First-principles data

Formula  Space group  Theory  Shear modulus of elasticity [GPa]  Young's modulus [GPa]
W2IrB6  Cmcm  DFT-r2SCAN  252  600
GeRh  #194  DFT-r2SCAN  57  154
NiScSn  #186  DFT-r2SCAN  45  118
CMoTa  #157  DFT-r2SCAN  155  397